Computed values

NaErS₂(101̄4) (R3̄m)/SnO₂(100) (P4₂/mnm) heterojunction / r²SCAN+rVV10 with HSE06 band edges (remark: 4f levels left out) / valence offset (film less substrate) 2.53 eV / conduction offset (film less substrate) 2.81 eV
Fm-3m SnF3(111) on R-3m SrCN2(01-12) / r²SCAN+rVV10 with HSE06 band edges / valence offset (film less substrate) -1.98 eV / conduction offset (film less substrate) -2.42 eV
GeSe(100) (Pnma)/BeTe(110) (F4̄3m) heterojunction / r²SCAN+rVV10 with HSE06 band edges / valence offset (film less substrate) 0.652 eV / conduction offset (film less substrate) -0.400 eV
SrMoO₄(112) (I4₁/a)/Ca₄Sb₂O(001) (I4/mmm) heterojunction / r²SCAN+rVV10 with HSE06 band edges / valence offset (film less substrate) -4.15 eV / conduction offset (film less substrate) -0.335 eV
RbF(100) (Fm3̄m)/CaHI(001) (P4/nmm) heterojunction / r²SCAN+rVV10 with HSE06 band edges / valence offset (film less substrate) -1.22 eV / conduction offset (film less substrate) 2.60 eV
AlN(101̄0) (P6₃mc)/CsAgO(100) (I4/m) heterojunction, lattice match 2 / r²SCAN+rVV10 with HSE06 band edges / valence offset (film less substrate) -1.36 eV / conduction offset (film less substrate) 1.55 eV
PbZrO₃(001) (Pbam)/SrN₆(001) (Fddd) heterojunction / r²SCAN+rVV10 with HSE06 band edges / valence offset (film less substrate) 0.782 eV / conduction offset (film less substrate) -0.598 eV
InP(110) (F4̄3m)/AlInAs₂(100) (P4̄m2) [zincblende (110)] heterojunction / r²SCAN+rVV10 with HSE06 band edges / valence offset (film less substrate) -0.26 eV / conduction offset (film less substrate) -0.28 eV
Fd-3m MgAl2O4(100) on I4/mmm Ba2ZrO4(001) / r²SCAN+rVV10 with HSE06 band edges / valence offset (film less substrate) -1.54 eV / conduction offset (film less substrate) 1.12 eV
BaZrN₂(001) (P4/nmm)/ZrO₂(001) (P4₂/nmc) heterojunction / r²SCAN+rVV10 with HSE06 band edges / valence offset (film less substrate) 4.82 eV / conduction offset (film less substrate) 1.11 eV
F-43m AlSb(110) on Cmce BaSiN2(010) / r²SCAN+rVV10 with HSE06 band edges / valence offset (film less substrate) -0.582 eV / conduction offset (film less substrate) -3.17 eV
C2/m Al2O3(100) on C2/c CaAl4O7(100) / r²SCAN+rVV10 with HSE06 band edges / valence offset (film less substrate) 0.0485 eV / conduction offset (film less substrate) 0.807 eV